1. K2GeSe3 (P-1), Ge vacancy, in the growth that favours it most: r2SCAN+rVV10 with HSE06 band edges defect formation energy E^f for a mid-gap Fermi level 1.03 eV
2. Ag2SnTeS2 (Imm2), holes: HSE06 + SOC Seebeck coefficient α for a doping density of 1e+18/cm³ at 300 K 456 μV K⁻¹, Seebeck coefficient α for a doping density of 1e+19/cm³ at 300 K 265 μV K⁻¹, Seebeck coefficient α for a doping density of 1e+20/cm³ at 300 K 115 μV K⁻¹, Seebeck coefficient α for a doping density of 1e+21/cm³ at 300 K 40 μV K⁻¹